r²SCAN + SOC run on Ca2FeRh2 (Immm) finished: magneto-crystalline anisotropy energy density K_MCA = 0.58 MJ/m³, MAE = 0.36 meV per magnetic atom